Calculated properties

monoclinic Cr$_3$Se$_4$ (C2/m) by r²SCAN + spin-orbit coupling → magnetic anisotropy constant 0.10 MJ/m³, magnetic hardness parameter 0.43, bound on the energy product 129 kJ/m³, spin magnetisation 0.83 T
YMgInS$_4$ (Imma) by r²SCAN shifted to the HSE06 gap → calculated onset above band gap 0.13 eV, onset of direct absorption at 10 per μm 3.71 eV, direct absorption at 589 nm 1.7 per μm, efficiency of an ideal solar cell 0.5 μm thick by direct absorption 21.3 %
In$_3$Al$_2$NP$_4$ (R3m) by PET-OMAD-S (machine-learned potential) → lowest optical phonon at the zone centre (negative if imaginary) 36.59 cm⁻¹
MgHgZn$_2$S$_4$ (R3m), -1.2% equibiaxial strain in (0001) by DFT-PBEsol (remark: without LO-TO splitting) → top optical phonon 383 cm⁻¹
CdS (cadmium sulphide) (P6$_3$mc) by DFT-HSE06 → calculated smallest direct gap 2.158 eV [observed: CdS (β, zincblende, F-43m): band gap = 2.5 eV]
Mg8Ir (I4/mmm) by DFT-r2SCAN → interband ε2 (0.5 eV) 103, interband ε2 (0.75 eV) 77, interband ε2 (1 eV) 48, interband ε2 (1.25 eV) 32, interband ε2 (1.5 eV) 25, interband ε2 (2 eV) 21
α-magnesium bismuthide (P$\bar{3}$m1), negative charge carriers (e⁻) by HSE06 + spin-orbit coupling → Seebeck coefficient at 300 K (doping 1e+18 per cm³) -35 μV/K, Seebeck coefficient at 300 K (doping 1e+19 per cm³) -35 μV/K, Seebeck coefficient at 300 K (doping 1e+20 per cm³) -35 μV/K, Seebeck coefficient at 300 K (doping 1e+21 per cm³) -30 μV/K
RbBrF6 (R-3) by r²SCAN shifted to the HSE06 gap → onset of direct absorption at 1 per μm 5.26 eV, calculated onset above band gap 0.04 eV, onset of direct absorption at 10 per μm 5.26 eV, direct absorption at 589 nm 0.00 per μm, efficiency of an ideal solar cell 0.5 μm thick by direct absorption 0.0 %
Tl$_4$CdPu$_3$O$_{12}$ (Im$\bar{3}$m) by r²SCAN+U → sizes of spin moments (with spin-orbit coupling, Pu) 1.83 μB, net spin moment (with spin-orbit coupling) 5.64 μB per formula unit
Ba$_3$P$_2$ (barium phosphide) (I$\bar{4}$2d) by r²SCAN+rVV10 → shear modulus 19 GPa, Young's modulus 46 GPa
GaAl2BN4 (I-4) by TM → mean electron mass 0.47 electron masses
Ca2BiSbO6 (R-3) by DFT-r2SCAN → bulk modulus 131 GPa
YbPtSb (110) (F$\bar{4}$3m), 6.9 Å slab by DFT-PBEsol → work function 3.77 eV
Pm-3m PrMg(111) on R-3c GaF3(0001) by r²SCAN+rVV10 with HSE06 band edges (remark: this method failed a lab check: a barrier's change between two metals on one substrate; 4f levels left out) → electron barrier 0.35 eV, hole barrier 7.42 eV
CdHgZn2S3Se (Cm) by r²SCAN+rVV10 → energy of formation -0.73 eV per atom
Sc$_2$CuSe (Pnma) by DFT-r2SCAN → energy of formation -1.00 eV per atom
KBa$_2$AcS$_4$ (P2/m) by r²SCAN+rVV10 → electron mass (along b) 0.35 m_e, electron mass (along [101]) 0.36 m_e, electron mass (along [10−1]) 2.6 m_e
Sr$_6$Mg$_3$Zn$_2$Cu (Cmmm) by DFT-PBEsol → volume 30.9 Å³ per atom
CeO$_2$ (111)/GaSe (0001) [P6$_3$/mmc] heterojunction by r²SCAN+rVV10 with HSE06 band edges → valence offset (film less substrate) -1.52 eV, conduction offset (film less substrate) 0.159 eV
La$_2$Zn$_{17}$ (R$\bar{3}$m) by DFT-r2SCAN → states at the Fermi level per eV per atom of its element (La 5d) 0.65, states at the Fermi level per eV per atom of its element (La 4f) 0.079, states at the Fermi level per eV per atom of its element (Zn 3d) 0.005
2H-barium nickelate, +1.5% biaxial strain in (10$\bar{1}$0), no Poisson relaxation by DFT-PBEsol → energy relative to the unstrained cell 4.339 meV/atom, mean in-plane stress, positive in tension 3.460 GPa
NiRh$_4$Pt$_3$ (I4/mmm) by DFT-r2SCAN → states at Fermi level with spin-orbit coupling 1.24 per eV per atom, cohesive energy with spin-orbit coupling 5.16 eV/atom
MnFe2ZnC (P4/mmm) by DFT-r2SCAN → field gradient Vzz (Zn) 0.67 ×10²¹ V/m², field gradient's asymmetry (Zn) 0.11, quadrupole coupling size (Zn) 1.97 MHz, highest NQR line (Zn) 0.590 MHz, field gradient Vzz (C) 0.45 ×10²¹ V/m², field gradient's asymmetry (C) 0.49
Zr$_3$Pt$_4$ (R$\bar{3}$) by DFT-r2SCAN → states at the Fermi level per eV per atom of its element (Zr 4d) 0.63, states at the Fermi level per eV per atom of its element (Pt 5d) 0.16